[r²SCAN] ZrSc₆Y in No. 187: worst-axis ρ_0λ = 37.8 ×10⁻¹⁶ Ω m², current spin polarisation P = -41 %
[r²SCAN] InAu₂Ag₅ in No. 55: worst-axis ρ_0λ = 13.2 ×10⁻¹⁶ Ω m²
[r2SCAN+rVV10] Eu₂AsI in No. 166: worst-axis ρ_0λ = 222 ×10⁻¹⁶ Ω m², current spin polarisation P = 100 %
[r²SCAN] Cu₂Y₃ in No. 127: worst-axis ρ_0λ = 19.2 ×10⁻¹⁶ Ω m²
[r²SCAN] VNi2Pd6 in C2/m: worst-axis ρ_0λ = 14.4 ×10⁻¹⁶ Ω m², current spin polarisation P = 27 %
[r²SCAN] Ca3Si2N2 in P21/m: worst-axis ρ_0λ = 796 ×10⁻¹⁶ Ω m²
[r²SCAN] Rh₈SbTe₂ in No. 71: worst-axis ρ_0λ = 17.0 ×10⁻¹⁶ Ω m²
[r2SCAN+rVV10] PtBa₂Sb₃ in No. 69: worst-axis ρ_0λ = 122 ×10⁻¹⁶ Ω m²
[r²SCAN] YPdGa2 in Cmcm: worst-axis ρ_0λ = 17.6 ×10⁻¹⁶ Ω m²
[r²SCAN] PdIr₅Sc₆ in No. 65: worst-axis ρ_0λ = 33.3 ×10⁻¹⁶ Ω m², current spin polarisation P = 9 %
[r²SCAN] Al₆Ga₁₂V in No. 148: worst-axis ρ_0λ = 16.2 ×10⁻¹⁶ Ω m²
[r²SCAN] Nb₁₂P₇ in No. 174: worst-axis ρ_0λ = 62.2 ×10⁻¹⁶ Ω m²
[r²SCAN] Pt₂Ti₂Y in No. 139: worst-axis ρ_0λ = 14.0 ×10⁻¹⁶ Ω m²
[r²SCAN] NbY₅N₆ in No. 12: worst-axis ρ_0λ = 19.6 ×10⁻¹⁶ Ω m²
[r²SCAN] GaAuSr in No. 194: worst-axis ρ_0λ = 13.6 ×10⁻¹⁶ Ω m²
[r²SCAN] AuRhY₂ in No. 123: worst-axis ρ_0λ = 9.85 ×10⁻¹⁶ Ω m²
[r²SCAN] IrTi₄N₂ in No. 63: worst-axis ρ_0λ = 34.6 ×10⁻¹⁶ Ω m²
[r²SCAN] TiWIr6 in P-6m2: worst-axis ρ_0λ = 16.0 ×10⁻¹⁶ Ω m²
[r²SCAN] Mg4IrCu in I422: worst-axis ρ_0λ = 41.4 ×10⁻¹⁶ Ω m²
[r²SCAN] Ag₅Pd₆Nb in No. 65: worst-axis ρ_0λ = 24.4 ×10⁻¹⁶ Ω m²
[r²SCAN] SnZnTi₂ in No. 139: worst-axis ρ_0λ = 14.0 ×10⁻¹⁶ Ω m²
[r²SCAN] ZnY₆S₅ in No. 12: worst-axis ρ_0λ = 27.5 ×10⁻¹⁶ Ω m²
[r2SCAN+rVV10] VMnSe₄ in No. 10: worst-axis ρ_0λ = 58.2 ×10⁻¹⁶ Ω m², current spin polarisation P = 25 %
[r²SCAN] Rh₂Ca₈Sr in No. 12: worst-axis ρ_0λ = 35.6 ×10⁻¹⁶ Ω m²